DFT-PBEsol predicts that AgY3As2Te2 in P-4m2 (remark: doubtful: it relaxed to a cell whose proportions differ from the given one's by over 8%) has a hole effective mass (harmonic mean over directions) of 0.622 m0. DFT-r2SCAN gives Ag6IF12 in R-3, rhombohedral a ΔH_f of -1.29 eV/atom. DFT-r2SCAN predicts that Ir2Ca2P in C2/c, monoclinic has a mean imaginary dielectric constant ε₂ due to interband transitions at wavelengths of 800 to 2500 nm of 22. PET-OMat-S+D3(BJ) (machine-learned potential) gives NaSnSb in R3m a lowest optical phonon frequency at Γ (imaginary shown as negative) of 110.4 1/cm.